Calculated properties

BeB2S4 [Pc] by DFT (r2SCAN) -> cell volume V 200.1 Å³, number of formula units Z 2
monoclinic intermetallic Ni2CuZn [Cm, monoclinic] by DFT (r2SCAN) -> unit cell volume (8 atoms) 89.84 Å³
monoclinic Sr2MgTeO6 [C2/m, monoclinic] by DFT (r2SCAN) -> unit cell volume (Z = 2) 247.8 Å³
orthorhombic molybdenum tantalum sulfide (MoTaS4) [Pmmn, orthorhombic] by r2SCAN+D3(BJ) -> unit cell volume (Z = 2) 224.1 Å³
hexagonal rubidium niobium sulfide (RbNbS2) [P63/mmc, hexagonal] by DFT (PBE) -> volume of the conventional unit cell 171.8 Å³, number of formula units Z 2
cubic Sr2ZrGeO6 [Fm-3m, cubic] by DFT (PBEsol) -> unit cell volume (40 atoms) 494.4 Å³, volume per atom 12.36 Å³
NbW2PdSi5 [Cm] by rev-vdW-DF2 -> conventional cell volume (18 atoms) 260.6 Å³
hexagonal intermetallic Sc3Ag3Au2 [P-62m, hexagonal] by DFT (r2SCAN) -> unit cell volume 156.8 Å³, number of formula units Z 1, volume per atom 19.60 Å³
cubic CoSeS [P213, cubic] by DFT (r2SCAN) -> unit cell volume 186.0 Å³, number of atoms in the cell 12, volume per atom 15.50 Å³
orthorhombic Cd4Hg2SeSTe4 [C222, orthorhombic] by DFT (r2SCAN) -> volume of the conventional unit cell (Z = 2) 779.1 Å³
WC-type MoN [P-6m2] by DFT-LDA -> unit cell volume 19.48 Å³, number of atoms in the cell 2
monoclinic CaPt(CN)2 [C2/m, monoclinic] by DFT (r2SCAN) -> unit cell volume (Z = 4) 410.9 Å³, volume per atom 17.12 Å³
orthorhombic Mn4SSe3 [Amm2, orthorhombic] by PET-OMat-S (machine-learned potential) (remark: not the ground state) -> volume of the conventional unit cell 402.7 Å³, number of atoms in the cell 16, volume per atom 25.17 Å³
monoclinic ScLaSi2O7 [C2, monoclinic] by DFT (PBEsol) -> unit cell volume (Z = 2) 278.6 Å³
tetragonal zirconium tantalum technetium carbide (Zr2TaTc4C3) [I4/mmm, tetragonal] by DFT (r2SCAN) -> cell volume V (Z = 2) 264.6 Å³
orthorhombic sodium europium aluminum phosphide (NaEu2AlP2) [Ibam, orthorhombic] by PBE+U -> unit cell volume (Z = 4) 624.0 Å³, volume per atom 26.00 Å³